{"formula": "hexagonal tungsten disilicide (WSi2)", "sg": "P6₂22", "xc": "a learned potential, quasi-harmonic to first order, at constant pressure, on a structure that the potential relaxed and DFT didn't", "heat capacity at constant pressure at 300 K by a learned potential [J/(mol K)]": 64.8, "measured": "WSi2 (I4/mmm): heat capacity = 64.27 J/(mol K) (298.15 K)"}
{"formula": "Ca₂Tm₆CP₆", "sg": "Fm3̄m", "xc": "a learned potential, quasi-harmonic to first order, at constant pressure, on a structure that the potential relaxed and DFT didn't", "heat capacity at constant pressure at 300 K by a learned potential [J/(mol K)]": 345}
{"formula": "Lu₂BiO₂", "sg": "I4/mmm", "xc": "a learned potential, quasi-harmonic to first order, at constant pressure, without any electrons' part, on a structure that the potential relaxed and DFT didn't", "heat capacity at constant pressure at 300 K by a learned potential [J/(mol K)]": 107.5}
{"formula": "Hf₂TiTaAl₃", "sg": "P6mm", "xc": "a learned potential, quasi-harmonic to first order, at constant pressure, without any electrons' part, on a structure that the potential relaxed and DFT didn't", "heat capacity at constant pressure at 300 K by a learned potential [J/(mol K)]": 161.0}
{"formula": "HfVCo", "sg": "Imma", "xc": "a learned potential, quasi-harmonic to first order, at constant pressure, without any electrons' part, on a structure that the potential relaxed and DFT didn't", "heat capacity at constant pressure at 300 K by a learned potential [J/(mol K)]": 70.8}
{"formula": "KSrGeNbO₆", "sg": "F4̄3m", "xc": "a learned potential, quasi-harmonic to first order, at constant pressure, without any electrons' part, on a structure that the potential relaxed and DFT didn't", "heat capacity at constant pressure at 300 K by a learned potential [J/(mol K)]": 196}
{"formula": "Sc₂CoCu", "sg": "Fm3̄m", "xc": "a learned potential, quasi-harmonic to first order, at constant pressure, without any electrons' part, on a structure that the potential relaxed and DFT didn't", "heat capacity at constant pressure at 300 K by a learned potential [J/(mol K)]": 95.2}